Compound & Symmetry & Method & ρ$_{calc}$ [g cm⁻³] & Energy relative to competing phases [meV atom⁻¹] & E$_{coh}$ per atom [eV per atom] & N(E$_F$) [per eV per atom] \\
\hline
Li$_3$Sc$_2$Al$_2$B$_2$ & No. 187 & PBE & 2.06 & 110 & 3.94 & 0.57 \\